Computed values

compound, symmetry, method, remark, heat of formation [eV atom⁻¹]
Pb3Si2C3, Fmm2, TM, -, 0.8
AsBaFRu, "P4/nmm, no. 129", r2SCAN, -, -2.1
MoN2Zn, "P-3m1, no. 164", LDA, doubtful: it includes the strain energy of another functional's geometry, -0.3
Ge3Li4Sr, "P4/mmm, no. 123", PBEsol, -, -0.3